Computed values

DFT (r2SCAN) run on Sr-Zn-Al compound SrZnAl3 (I4mm, No. 107) finished: electrons per atom (filled shells, Zn 3d) = 9.9, band centre from the Fermi level (filled shells, Zn 3d) = -7.59 eV, electrons per atom (filled shells, Al 3p) = 2.6, band centre from the Fermi level (filled shells, Al 3p) = -2.85 eV
hybrid DFT (HSE06) run on monoclinic hafnia (P21/c, No. 14), complex formed by a sulfur atom occupying an oxygen lattice site and the lithium interstitial (S_O–Li_i) (remark: some electrons of S_O–Li_i(0) may be the host's own; a level of S_O–Li_i may be missing) finished: transition level above valence band (+1/0) = 5.23 eV, transition level below conduction band (+1/0) = 0.45 eV
PBEsol, with the gap widened to HSE06's run on Ag2SiTe2Se (Cmc21, No. 36) finished: electronic permittivity with the gap widened to HSE06's = 9.3, static permittivity with the gap widened to HSE06's = 11.9
HSE06+SOC run on lithium orthothioborate (Li3BS3) (Pnma, No. 62), free carriers (electrons) finished: Seebeck coefficient at 600 K (doping 1e+18 per cm³) = -704 μV/K, Seebeck coefficient at 600 K (doping 1e+19 per cm³) = -506 μV/K, Seebeck coefficient at 600 K (doping 1e+20 per cm³) = -310 μV/K, Seebeck coefficient at 600 K (doping 1e+21 per cm³) = -128 μV/K
HSE06+SOC run on chalcopyrite ZnGeP2 (I-42d), electrons finished: highest power factor over relaxation time (300 K) = 20 ×10¹⁰ W/(m K² s), highest power factor over relaxation time (600 K) = 65 ×10¹⁰ W/(m K² s), highest power factor over relaxation time (900 K) = 120 ×10¹⁰ W/(m K² s)
DFT (r2SCAN) run on Ca-Ag-Sn compound CaAg2Sn2 (C2/m, No. 12) finished: permittivity at 633 nm (ε1) = 1.1, permittivity at 633 nm (ε2) = 12
r2SCAN+U run on Mn2Si2O7 (C2/m, No. 12) finished: mean Bader charge (Mn) = 1.90 e, mean Bader charge (Si) = 3.34 e, mean Bader charge (O) = -1.50 e
r2SCAN+rVV10 run on titanium iridium selenide Ti2IrSe6 (C2/m, No. 12) finished: wavelength (dip in reflectance) = 660 nm, reflectance (dip in reflectance) = 34 %